r²SCAN predicts that Ba3Pt4Ga2 in C2/m has an unscreened Drude plasma energy of 2.87 eV, a smallest eigenvalue of the unscreened plasma frequency tensor of 1.82 eV, a lowest volume plasmon energy Ep of 23.20 eV, an αs (opaque sample) of 51 %, a visible light transmission (VLT) through a 10 nm film of 34 % and an energy width ΔE of the hyperbolic window of 0.00 eV.
r²SCAN gives Ca8Mg in I4/mmm an unscreened Drude plasma energy of 3.66 eV, a smallest eigenvalue of the unscreened plasma frequency tensor of 3.45 eV, a lowest volume plasmon energy Ep of 4.39 eV, a transparency window width above the plasmon energy of 0.00 eV, a plasmonic quality factor −ε1/ε2 at 633 nm of 2.2 and an αs (opaque sample) of 23 %.
r2SCAN+rVV10 gives SnSbTe3 in P2_1/m an unscreened Drude plasma energy of 2.99 eV, a smallest eigenvalue of the unscreened plasma frequency tensor of 2.87 eV, a lowest volume plasmon energy Ep of 15.63 eV, an αs (opaque sample) of 46 %, a visible light transmission (VLT) through a 10 nm film of 13 % and an energy width ΔE of the hyperbolic window of 0.00 eV.
r²SCAN gives Mg2AgGa3 in Fmmm an unscreened Drude plasma energy of 7.13 eV, a smallest eigenvalue of the unscreened plasma frequency tensor of 5.73 eV, a lowest volume plasmon energy Ep of 12.75 eV, a plasmonic quality factor −ε1/ε2 at 633 nm of 0.40, an αs (opaque sample) of 24 % and a visible light transmission (VLT) through a 10 nm film of 12 %.
r²SCAN gives LaRuGa2 in P2_1/m an unscreened Drude plasma energy of 2.95 eV, a smallest eigenvalue of the unscreened plasma frequency tensor of 2.77 eV, a lowest volume plasmon energy Ep of 14.08 eV, an αs (opaque sample) of 45 %, a visible light transmission (VLT) through a 10 nm film of 19 % and an energy width ΔE of the hyperbolic window of 0.00 eV.
r²SCAN predicts that WCo3Ni4 in I4/mmm has an unscreened Drude plasma energy of 3.70 eV, a smallest eigenvalue of the unscreened plasma frequency tensor of 2.46 eV, a plasmonic quality factor −ε1/ε2 at 633 nm of 0.17, an αs (opaque sample) of 34 %, a visible light transmission (VLT) through a 10 nm film of 11 % and an energy width ΔE of the hyperbolic window of 0.00 eV.
r²SCAN predicts that Ni2Bi3 in R-3c has an unscreened Drude plasma energy of 4.15 eV, a lowest volume plasmon energy Ep of 15.79 eV, a plasmonic quality factor −ε1/ε2 at 633 nm of 0.36, an αs (opaque sample) of 31 %, a visible light transmission (VLT) through a 10 nm film of 18 % and an energy width ΔE of the hyperbolic window of 0.00 eV.
r²SCAN gives LaPd4Cu2Al in R-3m an unscreened Drude plasma energy of 4.70 eV, a plasmonic quality factor −ε1/ε2 at 633 nm of 0.58, an αs (opaque sample) of 35 %, a visible light transmission (VLT) through a 10 nm film of 33 %, an energy width ΔE of the hyperbolic window of 0.00 eV and an average imaginary part of the interband relative permittivity (800–2500 nm) of 42.
r²SCAN gives CaAu2Zn10 in Fmmm an unscreened Drude plasma energy of 5.89 eV, a smallest eigenvalue of the unscreened plasma frequency tensor of 5.29 eV, a lowest volume plasmon energy Ep of 10.55 eV, a plasmonic quality factor −ε1/ε2 at 633 nm of 1.1, an αs (opaque sample) of 23 % and a visible light transmission (VLT) through a 10 nm film of 23 %.
r²SCAN predicts that Sc6RhAu5 in Cmmm has an unscreened Drude plasma energy of 4.79 eV, a smallest eigenvalue of the unscreened plasma frequency tensor of 4.20 eV, a lowest volume plasmon energy Ep of 12.05 eV, a plasmonic quality factor −ε1/ε2 at 633 nm of 0.64, an αs (opaque sample) of 40 % and a visible light transmission (VLT) through a 10 nm film of 60 %.
r²SCAN predicts that ThGeS in I4/mmm has an unscreened Drude plasma energy of 4.44 eV, a smallest eigenvalue of the unscreened plasma frequency tensor of 1.24 eV, a lowest volume plasmon energy Ep of 17.48 eV, an αs (opaque sample) of 52 %, a visible light transmission (VLT) through a 10 nm film of 40 % and an energy width ΔE of the hyperbolic window of 0.81 eV.
r²SCAN predicts that Pt4InB in C2/c has an unscreened Drude plasma energy of 5.16 eV, a smallest eigenvalue of the unscreened plasma frequency tensor of 5.00 eV, a plasmonic quality factor −ε1/ε2 at 633 nm of 0.27, an αs (opaque sample) of 39 %, a visible light transmission (VLT) through a 10 nm film of 32 % and an energy width ΔE of the hyperbolic window of 0.00 eV.